Calculated properties

RbCa2Cl5 (Immm), (100) surface, 10.5 Å film
functional: DFT-HSE06
computed smallest direct gap: 5.429 eV

Ca2[B3O3(OH)6](OH)·3H2O (P-1)
functional: r²SCAN shifted to the HSE06 gap
direct-transition absorption onset at α = 1 × 10⁴ cm⁻¹: 7.38 eV
computed absorption onset relative to the band gap: 0.30 eV
direct-transition absorption onset at α = 10 × 10⁴ cm⁻¹: 8.56 eV
direct contribution to the absorption coefficient at 589 nm: 0.00 per μm
ideal solar cell efficiency for a 0.5 μm thick absorber with direct absorption only: 0.0 %

Ba3SrU2O9 (C2)
functional: r²SCAN+U
size of the spin moment per uranium atom with spin-orbit interaction included: 0.82 μB

monoclinic Hf₄NS₅ (#12)
functional: DFT-r2SCAN
plasma energy ħω_p: 2.58 eV
root mean square (RMS) electron velocity on the Fermi surface: 4.57 ×10⁵ m/s
electrical resistivity times electron MFP: 35.8 ×10⁻¹⁶ Ω m²
lowest Drude plasma frequency: 1.27 eV
maximum plasma frequency: 3.78 eV
product of resistivity and electron mean free path along the most favourable axis: 17.3 ×10⁻¹⁶ Ω m²

Rb2Mn3S4 (Ibam)
functional: r²SCAN+rVV10
VB1–VB2 splitting in the spin channel of the VBM: 0.18 eV

tavorite-type ferric hydroxysulfate
functional: r²SCAN+U
Fe 3d electron count per atom (filled states): 5.6
iron 3d band centre (filled states only, valence band top at zero): -5.66 eV
H 1s electron count per atom (filled states): 0.3
hydrogen 1s band centre (filled states only, valence band top at zero): -5.43 eV
S 3p electron count per atom (filled states): 1.2
sulfur 3p band centre (filled states only, valence band top at zero): -6.39 eV

Zn2FeAl3O8 (R-3m)
functional: r²SCAN+U
formation energy relative to the convex hull: 10 meV per atom
volumetric mass density: 4.81 g/cc

trigonal Nb₃HfC₂P₂ (#156)
functional: r²SCAN+rVV10+SOC
DOS within ~0.2 eV of EF: 0.243 states/eV per atom

rhombohedral Fe₄NiZnO₈ (#160), 600 K
functional: r²SCAN+U
κL along a in a single 100 nm grain: 5.5 W/m·K
intragranular κ_lat along the b axis (grain size 100 nm): 5.5 W/m·K
c-axis lattice thermal conductivity of a single 100 nm grain: 5.1 W/m·K

MgAgAl (Amm2)
functional: DFT-r2SCAN
E_f: -0.13 eV per atom

tetragonal AlCu₂Ni (#123), Zn-on-Al substitution (Zn_Al), 25% Zn-doped
functional: DFT-r2SCAN
DOS within ~0.4 eV of EF: 0.361 states/eV per atom

orthorhombic Ni₁₃Ca₄C₄ (#65)
functional: DFT-r2SCAN
total magnetic moment per atom: 0.00 μ_B/atom

tetragonal Ag₂CaBaTe₂F₂ (#99), at a pressure of 2 GPa
functional: DFT-r2SCAN
frequency of the lowest Γ-point optical mode (negative values denote imaginary frequencies): 53.29 cm-1
orientationally averaged electronic relative permittivity εr,∞: 5.978
n_avg (long-wavelength limit, mean over directions): 2.445

rhombohedral K₂SnN₆H₁₂ (#148), (112̄0) face, H termination above H, H, N, H, H, 2 N and H
functional: DFT-r2SCAN
ESS − EV (filled surface states): 0.21 eV
half the trace of the surface stress tensor (tensile positive): 0.1 N/m

rhombohedral Na₂HfO₆H₆ (#148)
functional: r²SCAN+rVV10
modulus of the hafnium nuclear quadrupole coupling e²Qq/h: 193 MHz
highest Hf NQR frequency: 41.3 MHz
principal EFG component Vzz at the O site: 12.4 ×10²¹ V/m²
O quadrupolar asymmetry parameter ηQ: 0.10
modulus of the oxygen nuclear quadrupole coupling e²Qq/h: 7.67 MHz
highest O NQR frequency: 2.30 MHz

monoclinic WSnFeO₆ (#15)
functional: r²SCAN+U
principal EFG component Vzz at the Fe site: 14.4 ×10²¹ V/m²
Fe quadrupolar asymmetry parameter ηQ: 0.25
principal EFG component Vzz at the Sn site: 1.30 ×10²¹ V/m²
Sn quadrupolar asymmetry parameter ηQ: 0.50
principal EFG component Vzz at the W site: 11.8 ×10²¹ V/m²
W quadrupolar asymmetry parameter ηQ: 0.56